At the PBE level, Cu₂Ba₂Te₂Se (R3̄m) shows a magnetic moment per formula unit of 0.00 μB.

At the r2SCAN level, NiHf₂As (P2₁/m) shows a total magnetic moment per formula unit of 0.00 μB.

At the r2SCAN+U level, MnSrSi₄O₁₀ (P4/ncc) shows a magnetic moment of 0.00 μB per formula unit.

According to HSE06+D3, lutetium(III) iodide (LuI₃) (R3̄) has a total magnetic moment per formula unit of 0.00 μB.

According to r2SCAN, Hf2Ni8Be9 (R-3m) has a total magnetic moment of 0.00 μB per formula unit.

According to PBE, LaCo2Ga2 (P4/nmm) has a M_tot per f.u. of 0.01 μ_B.

At the r2SCAN level, NaCl-type neptunium monophosphide shows a net magnetic moment of 3.9 μB per formula unit.

At the r2SCAN level, LiSrCaAu (F-43m) shows a magnetic moment of 0.00 μB per formula unit.

At the BEEF-vdW level, GdPt (Pnma) (remark: the magnetic order is undecided) shows a magnetic moment of 7.1 μB per formula unit.

At the r2SCAN+rVV10 level, SrRa₂I₆ (P6̄2m) shows a magnetic moment per formula unit of 0.00 μB.

At the r2SCAN level, LaBiMn2O6 (R32) shows a net magnetic moment of 8.0 μB/formula unit.

According to r2SCAN, BeLiN (I4̄) has a net moment of 0.00 μB/formula unit.

According to r2SCAN, UMgPb₂O₆ (P2₁/c) has a magnetic moment per formula unit of 0.00 μB.

At the PBE+U level, NiTeO₃F (P2₁/c) shows a total spin moment per formula unit of 0.00 μB.

According to r2SCAN, FeCo₄SbO₈ (C2/m) (remark: another spin order may be lower) has a net moment per formula unit of 4.98 μB.

According to r2SCAN+U, FeTiO₅P (C2/c) has a magnetic moment per formula unit of 0.00 μB.